Simulation summary

PBEsol predicts that rock-salt nickelous oxide (remark: not the ground state) has a magnetic moment of 1.14 μB per formula unit. r2SCAN gives Zr2MoC3 (P63/mmc) a net magnetic moment of 0.00 μB/formula unit. optB86b-vdW predicts that Co4AlIn2Ge (Pmmm) (remark: another spin order may be lower) has a net magnetic moment of 1.91 μB per formula unit. r2SCAN+rVV10 predicts that Al2Sn3N4 (R3m) has a magnetic moment of 0.00 μB/formula unit.